DFT results

With r2SCAN+rVV10, harmonic, we obtain for HeNiO2 (space group R-3m) (element: He) a ratio of upper to lower edge energy of the lowest-energy phonon gap with the r2SCAN meta-GGA (taken as 1 if gapless) of 1, a zero-point vibrational energy (ZPVE) from the r2SCAN meta-GGA of 72.2 meV/atom, a phonon entropy at 298 K calculated with r2SCAN of 76.4 J/(mol K), a He phonon band center from r2SCAN of 117 1/cm and a mean force constant of He (r2SCAN) of 3 N/m.
Calculations on SiO2 (space group I-42d) with PBEsol, quasi-harmonic to first order, at constant pressure yield an isobaric heat capacity C_p at room temperature (PBEsol) of 45.6 J/(mol K). In experiments on SiO2 (α), the heat capacity is 44.43 J/(mol K) (298 K).
Calculations on B2 RhGa (space group Pm-3m) with DFT-PBEsol yield a directionally averaged linear coefficient of thermal expansion (CTE) at room temperature of 10.79 ×10⁻⁶ K⁻¹, a Grüneisen γ(300 K) of 2.326, a C_P(T = 300 K) of 48.84 J/(mol K) and a S(298.15 K) of 66.50 J/(mol K).
Calculations on 3R-CuInO2 with DFT-PBEsol yield a directionally averaged linear coefficient of thermal expansion (CTE) at room temperature of 3.388 ×10⁻⁶ K⁻¹, a Grüneisen γ(300 K) of 0.523, a C_P(T = 300 K) of 80.84 J/(mol K) and a S(298.15 K) of 97.76 J/(mol K).